Computed values

NaGaSe2 [No. 122]
functional: r2SCAN+D3(BJ)
calculated bandgap: 2.42 eV

Cu2VTe2S2 [No. 35]
functional: rVV10
formation energy: -0.38 eV per atom

Ba6GaSb2 [No. 189]
functional: hybrid DFT (HSE06)
density of states N(E) averaged over approximately EF ± 0.4 eV: 0.794 states/eV per atom

PdAuNiSn [No. 156]
functional: hybrid DFT (HSE06)
remark: without LO-TO splitting
top zone-centre optical mode: 255 cm^-1